Simulation summary

- Y11Co4Ga9 (Cmmm): DFT-r2SCAN atomic volume 21.0 A^3/atom
- La2Co5Si4 (lanthanum cobalt silicide) (Fmmm): DFT-r2SCAN atomic volume 15.7 A^3/atom
- Sc-Fe-Rh compound ScFe3Rh4 (Im-3m): DFT-r2SCAN atomic volume 14.1 A^3/atom
- Li2TiN2 (lithium titanium nitride) (P-3m1), (11-20) surface, 6.1 Å thin film: PET-OMat-S (machine-learned potential) surface energy σ 1.29 J/m2
- NiCuAl2 (P4/mmm), +2% biaxial strain in the (001) plane: DFT-HSE06 density of states within about 0.2 eV of the Fermi energy 0.173 states/eV per atom, average Fermi velocity 13.25 10⁵ m/s, strain energy 6.593 meV atom⁻¹, mean in-plane normal stress in the tension-positive convention 4.656 GPa
- NaEuGdH6 (sodium europium gadolinium hydride) (P3): DFT-r2SCAN local magnetic moment on Eu 6.59 Bohr magnetons, local magnetic moment on Gd 6.88 Bohr magnetons
- PdPt2Te4 (palladium platinum telluride) (C2/m): DFT-r2SCAN real part of the relative permittivity at 633 nm -11, dielectric loss factor ε″ at 633 nm wavelength 19
- Cu9(PO4)8 (P-1): DFT-r2SCAN average Bader volume of Cu 9.8 Å3, average Bader volume of P 2.8 Å3, average Bader volume of O 14.6 Å3
- C8H6CrO4 (P-1): r2SCAN+rVV10 energy offset between the first and second valence bands 0.00 eV
- GaP (gallium phosphide), Sn substitutional on Ga, at the chemical potential limit most favorable to the defect: r2SCAN with HSE06 band edges (remark: further charges may be stable) defect formation energy at the valence band maximum (q = +1) -0.65 eV, defect formation energy at the valence band maximum (q = -1) 3.72 eV
- BaHgCr2O8 (barium mercury chromium oxide) (R-3): DFT-r2SCAN in-plane (ab) electron effective mass 2.7 m0, electron mass parallel to the c-axis 39 m0
- BiF3 (bismuth fluoride) (Cmcm), (110) surface, 13.7 Å thin film: r2SCAN+D4+SOC calculated lowest direct band-gap energy E_dir 4.580 eV
- Zn2InSbO6 (R3), 300 K: DFT-r2SCAN lattice thermal conductivity (k_L) 5.3 W/m·K, lattice thermal conductivity without isotope scattering 5.3 W/m·K, lattice contribution to the thermal conductivity with 100 nm grains 3.5 W/m·K, phononic thermal diffusivity 1.9 mm²/s, C_V 2.85 MJ/(m³ K), heat-capacity-weighted anharmonic linewidth (% of frequency) 2.6
- Cu2Be13Te14 (copper beryllium telluride) (P2221): Boltzmann equation in r2SCAN+rVV10 mean relative phonon linewidth at 300 K (dispersion-corrected r2SCAN) 3.5 %, average κ_L at 300 K (BTE, r2SCAN) 2.97 W/m·K
- InGaY2N4 (indium gallium yttrium nitride) (R3m), +3.6% strain along the [11-20] axis, no transverse cell relaxation: DFT-r2SCAN lowest zone-center optical phonon frequency (negative if imaginary) 52.52 cm^-1
- C8H10N2O6 (P1), at a pressure of 1.5 GPa: G0W0+BSE E_b^exc of the direct-exciton ground state 2.498 eV, spectral position of the lowest-energy bright exciton 5.336 eV, n at 589 nm including e–h interaction 1.638
- Cu2CdGeTe3Se (Cm), electrons: r2SCAN with spin–orbit coupling (remark: The undoped crystal's own electrons and holes change the coefficient by 10 μV/K or more up to 10¹⁹ per cm³ at 300 K, up to 10¹⁹ at 600 K and up to 10²⁰ at 900 K, and the second set's often at heavier doping and lower temperature too. Those values hang on the gap, and on giving electrons and holes the same relaxation time. r2SCAN usually makes a gap too narrow. HSE06 gives these bands a gap of 0.52 eV) max. power factor/τ (Seebeck magnitude ≥ 100 μV/K, T = 300 K) 2.2 ×10¹⁰ W/(m K² s), max. power factor/τ (Seebeck magnitude ≥ 100 μV/K, T = 600 K) 9.2 ×10¹⁰ W/(m K² s)
- K2CuAs (potassium copper arsenide) (Cmcm): r2SCAN+rVV10 size of the Cu NMR quadrupolar coupling C_Q 47.1 MHz, highest zero-field quadrupole resonance frequency of the Cu nuclei 23.6 MHz, V_zz(As) 1.21 ×10²¹ V/m², η of the EFG at As 0.61, size of the As NMR quadrupolar coupling C_Q 9.06 MHz, highest zero-field quadrupole resonance frequency of the As nuclei 4.80 MHz
- ZrNBr/ZrSe3 heterobilayer: r2SCAN+rVV10 with HSE06 band edges (remark: this method failed a lab check: barrier for holes) valence band step from the top layer to the bottom layer 1.213 eV
- ZnSiAsP (I212121), missing Si atom, at the chemical potential limit most favorable to the defect: r2SCAN with HSE06 band edges (remark: further charges may be stable) defect formation energy at the valence band maximum (q = +2) 1.32 eV, defect formation energy at the valence band maximum (q = +1) 1.65 eV, defect formation energy at the valence band maximum (q = 0) 2.21 eV, defect formation energy at the valence band maximum (q = -1) 3.92 eV, defect formation energy at the valence band maximum (q = -2) 5.03 eV, defect formation energy at the valence band maximum (q = -3) 6.53 eV
- CoAl2Cr3S8 (cobalt aluminum chromium sulfide) (R3m), 300 K: DFT-r2SCAN a-axis phonon thermal conductivity κ_ph 14 W/m·K, phonon thermal conductivity along b 14 W/m·K, lattice thermal conductivity along the c axis 11 W/m·K
- BaZnO2 (barium zinc oxide) (Cmcm), 600 K: DFT-r2SCAN a-axis phonon thermal conductivity κ_ph 2.9 W/m·K, phonon thermal conductivity along b 1.9 W/m·K, lattice thermal conductivity along the c axis 2.3 W/m·K
- stannite Cu2ZnGeSe4 (I-42m), -3.6% strain along the [100] axis, no transverse cell relaxation: DFT-r2SCAN lowest zone-center optical phonon frequency (negative if imaginary) 57.86 cm^-1
- B2 TbMg(110)/tetragonal MgF2(110) interface: r2SCAN+rVV10 shortest interatomic distance across the interface 2.39 Å, dipole-induced potential shift at the interface -0.02 eV